[r2SCAN+rVV10 and r2SCAN] CuIn3Se5 (space group P1) (remark: signs depend on the cell's orientation): piezoelectric strain coefficient (d11) = -1.5 pC/N, piezoelectric strain coefficient (d12) = 2.5 pC/N, piezoelectric strain coefficient (d13) = -1.6 pC/N, piezoelectric strain coefficient (d14) = 5.2 pC/N, piezoelectric strain coefficient (d15) = 2.6 pC/N, piezoelectric strain coefficient (d16) = 1.6 pC/N